Computed values

compound; space group; functional; remark; result
hexagonal CdNi5; P-62m, no. 189; PBEsol+SOC; another spin order may be lower; magnetic moment 2.12 μB per formula unit
monoclinic cobalt monogermanide; -; r2SCAN; -; magnetic moment 0.00 μB/formula unit
trigonal Rb5In4I9; P-3m1, no. 164; r2SCAN; -; magnetic moment 0.00 μB/formula unit
tetragonal SrMn2Si2; I4/mmm, no. 139; r2SCAN; -; total magnetic moment 0.00 μB per formula unit
hexagonal TlPaF6; P63/mmc, no. 194; r2SCAN; -; total spin moment 0.00 μB/formula unit
rhombohedral ScMoC2; R-3m, no. 166; r2SCAN; -; magnetic moment 0.00 μB/formula unit
tetragonal RaAl2S4; I422, no. 97; r2SCAN; -; net magnetic moment 0.00 μB/formula unit
orthorhombic La4FeSb2S10; Pbcm, no. 57; r2SCAN; -; magnetic moment 0.00 μB/formula unit
ZnInAsTe; R3m; r2SCAN+rVV10; -; net moment per formula unit 0.00 μB
hexagonal CsPt2Bi2; P63/mmc, no. 194; r2SCAN; -; total magnetic moment 0.00 μB per formula unit
RbAsF6; R-3; r2SCAN+rVV10; -; total spin moment 0.00 μB/formula unit
monoclinic Cs2NpI4Cl2; C2/m, no. 12; r2SCAN+U; -; magnetic moment per formula unit 0.00 μB
orthorhombic Rb2(N3)Br; Pmc21, no. 26; r2SCAN; -; magnetic moment per formula unit 0.00 μB
monoclinic Li4MgOsO6; C2, no. 5; r2SCAN; the magnetic order is undecided; net moment 0.00 μB/formula unit
TiPdPt2; P4/nmm; r2SCAN; -; net moment 0.00 μB/formula unit
monoclinic Na2Sr(OH)2S·6H2O; Cm, no. 8; r2SCAN+rVV10; -; magnetic moment 0.00 μB/formula unit
trigonal Li3MoCl6; P31m, no. 157; r2SCAN+U+rVV10; the magnetic order is undecided; total magnetic moment 3.0 μB per formula unit
hexagonal Sr2CoCuP2; P-6m2, no. 187; PBEsol; doubtful; magnetic moment per formula unit 0.16 μB
Cs2Te4O9; P1; r2SCAN; -; magnetic moment per formula unit 0.00 μB
monoclinic Tl2Ba5Mn5(SO4)12; P2, no. 3; r2SCAN+U; the magnetic order is undecided; total magnetic moment per formula unit 25.00 μ_B
tetragonal K2FeAs2O7; P-421m, no. 113; PBE+U; -; total spin moment per formula unit 0.00 μB
triclinic Al19CrO30; P1, no. 1; r2SCAN+U; -; total magnetic moment per formula unit 3.0 μB
orthorhombic YInS3; Pnma, no. 62; r2SCAN; -; total spin moment 0.00 μB per formula unit
tetragonal DyBiV2O8; I-4m2, no. 119; TASK; another spin order may be lower; magnetic moment per formula unit 5.00 μB
monoclinic Ag4ZnS3; Pm, no. 6; r2SCAN+rVV10; -; magnetic moment 0.00 μB per formula unit
CeBiOSe2; P4/nmm; r2SCAN; -; total spin moment per formula unit 0.00 μB
tetragonal CoAu2Pd; P4/mmm, no. 123; WC; another spin order may be lower; total spin moment 1.97 μB per formula unit
URuSb; P-62m; r2SCAN; -; magnetic moment 2.24 μB/formula unit
NiPd2Ag; P4/mmm; r2SCAN; -; total magnetic moment 1.4 μB per formula unit
rhombohedral Zr3TiC4; R-3m, no. 166; r2SCAN; -; net magnetic moment 0.00 μB per formula unit
triclinic GaTi3O6; P1, no. 1; r2SCAN+U; -; net magnetic moment 0.00 μB/formula unit
monoclinic Mg2VBr6; C2/m, no. 12; HSE06+D3(BJ); other calculations of this phase find no net moment; total magnetic moment per formula unit 3.00 μ_B